compound, symmetry, system, method, result
LiCaCoH₆, "F4̄3m, no. 216", (110) plane strained biaxially by +1%, DFT (PBEsol), E(ε) − E(0) 0.503 meV per atom; half-trace of the in-plane stress tensor (compression negative) 0.956 GPa
GeSi₅C₂, "Pmm2, no. 25", "+3.6% [100] uniaxial strain, lateral dimensions fixed", hybrid DFT (HSE06), E(ε) − E(0) 15.66 meV per atom; uniaxial stress σ (positive in tension) 9.108 GPa
MgHg₃S₄, "R3m, no. 160", (112̄0) plane strained biaxially by +1.5%, GAM, E(ε) − E(0) 2.703 meV per atom; half-trace of the in-plane stress tensor (compression negative) 1.173 GPa
chalcopyrite magnesium germanium diphosphide, -, (100) plane strained biaxially by -2%, DFT (PBEsol), E(ε) − E(0) 5.350 meV per atom; half-trace of the in-plane stress tensor (compression negative) -1.993 GPa